Simulation summary

crystal	space group	system	theory	remark	result
YScGeSe	R3m	-	r²SCAN	-	maximum ρλ over the transport axes 66.9 ×10⁻¹⁶ Ω m²
FeCo8	I4/mmm	-	r²SCAN with spin-orbit coupling in second variation	-	orbital moment mL of the most magnetic atom calculated with r²SCAN 0.051 μ_B
y-Y2Si2O7	-	CB electrons	r²SCAN+SOC	-	Seebeck coefficient α for a doping density of 1e+18/cm³ at 300 K -402 μV/K; Seebeck coefficient α for a doping density of 1e+19/cm³ at 300 K -212 μV/K; Seebeck coefficient α for a doping density of 1e+20/cm³ at 300 K -68 μV/K; Seebeck coefficient α for a doping density of 1e+21/cm³ at 300 K -23 μV/K
Na2ScBO4	I-4	-	SevenNet-0 (machine-learned potential)	-	GH 32.49 GPa; polycrystalline Young's modulus (Hill) 85.64 GPa; C11 147.1 GPa; C12 44.44 GPa; C13 66.87 GPa; C33 79.41 GPa
BaInGaF6	P3m1	-	r²SCAN	-	magnitude of the In quadrupole coupling constant 24.1 MHz; highest-frequency In NQR line 4.01 MHz; electric field gradient (EFG) Vzz at gallium nuclei 1.78 ×10²¹ V/m²; η of the EFG at Ga 0.00; magnitude of the Ga quadrupole coupling constant 7.35 MHz; highest-frequency Ga NQR line 3.68 MHz
Ca2PtP (calcium platinum phosphide)	-	(010)-cut slab, film thickness ~9 Å, plane indexed on the ordered lattice, Y replacing the outermost Ca atoms	PBEsol	-	mean nearest-neighbour (NN) spacing 2.647 angstrom; vertical distance between the top and bottom atoms 6.075 angstrom; distance from a substituted site to the nearest host atom in the film 2.679 angstrom
KHg2RhF8	P2/m	-	r²SCAN	-	average electron effective mass 0.73 m₀
C9H14O4S	P-1	-	r²SCAN+rVV10	-	compression modulus 13 GPa
Co-Ni-Pt compound Co2Ni4Pt3	C2/m	-	SOGGA11	-	total magnetic moment per atom 0.8 μB per atom
Zr4InSi (zirconium indium silicide)	P4/mcc	-	r²SCAN	-	Zr 4d PDOS per atom integrated over occupied states 3.1; normalized first moment of the occupied Zr 4d projected density of states about EF -1.17 eV; In 5s PDOS per atom integrated over occupied states 1.1; normalized first moment of the occupied In 5s projected density of states about EF -5.97 eV; In 5p PDOS per atom integrated over occupied states 2.5; normalized first moment of the occupied In 5p projected density of states about EF -2.16 eV
Sr2OBr2	Ibam	-	r²SCAN+rVV10	-	effective hole mass along the crystallographic c axis 1.6 m₀; hole eff. mass (a direction) 16 m₀; hole effective mass along b 50 m₀
Ba4Zr3S10	P21/c	-	r²SCAN+rVV10	-	Fröhlich coupling constant for electrons 1.52; Fröhlich polaron binding energy for electrons 56.32 meV; Fröhlich polaron mass for electrons 0.565 m₀; mean longitudinal optical phonon energy ħω_LO 36 meV; ε_static (polaron model input) 42.5
Sr-Ag-Al compound Sr2AgAl	Amm2	-	PBEsol	-	atomic volume 32 Å³/atom
U-Ru-Rh compound URu2Rh	P4/mmm	-	r²SCAN	-	DOS(EF) 0.69 per eV per atom
Sr-Cu-Al compound SrCu2Al5	Immm	-	r²SCAN	-	bare plasma frequency ωpl 5.01 eV; vF,rms 8.21 ×10⁵ m/s; ρλ 17.2 ×10⁻¹⁶ Ω m²; lowest free-carrier plasma energy 4.32 eV; largest principal plasma frequency 5.94 eV; figure of merit ρλ along the optimal transport axis 12.8 ×10⁻¹⁶ Ω m²
Fe3Ni3Ir2	Immm	-	r²SCAN	-	maximum sphere-projected spin moment 3.04 μ_B
1:2 ordered perovskite Ba3ZnTa2O9	-	-	r²SCAN	-	lattice mismatch strain on 4H-SiC(0001) (best symmetry-preserving match) 6.4 %; minimal coincident interface area (MCIA) with 4H-SiC(0001) at 2% tolerance 123 Å²; in-plane strain for the best simple match to a 4H-SiC(0001) substrate without symmetry breaking 6.4 %; epitaxial strain on 4H-SiC(0001) at the optimal simple lattice match 6.4 %
BaNiCuP2 (barium nickel copper phosphide)	I-4m2	-	r²SCAN	metallic, and in good metals electrons carry most of the heat	Pugh's ratio B/G 1.88; longitudinal wave velocity 4.73 km s⁻¹; sound velocity vT (shear mode) 2.64 km s⁻¹; average speed of sound 2.94 km s⁻¹; Debye temperature 329 K; κ_min 0.79 W/(m K)
CsNaZnS2	I-4m2	-	HSE06	-	C13 12.79 GPa; C33 37.38 GPa; C44 8.74 GPa; Voigt-Reuss-Hill Poisson ratio ν_VRH 0.274; longitudinal sound velocity vl (polycrystalline) 3.472 km s⁻¹; polycrystalline shear wave velocity 1.937 km s⁻¹
ScV6Sn6	P6/mmm	-	r²SCAN	-	magnitude of the V quadrupole coupling constant 8.14 MHz; highest-frequency V NQR line 1.59 MHz
Ti-Ta-Rh compound Ti2TaRh3	P4/mmm	-	HSE06	-	E_form -0.8 eV/atom
V-Mo compound V8Mo3	C2/m	-	PET-MAD-S 1.6 (machine-learned potential)	-	GH 52.44 GPa; polycrystalline Young's modulus (Hill) 142.3 GPa; Voigt-Reuss-Hill Poisson ratio ν_VRH 0.356; longitudinal sound velocity vl (polycrystalline) 5.608 km s⁻¹; polycrystalline shear wave velocity 2.648 km s⁻¹; θD from elastic constants 367.8 K
KSbO3-type La3Ir3O11	-	-	r²SCAN	-	μ0M 0.028 T; spin polarization ratio at the Fermi level 41 %
La6RhO12 (lanthanum rhodium oxide)	R-3	-	HSE06	-	computed electronic band gap 1.5 eV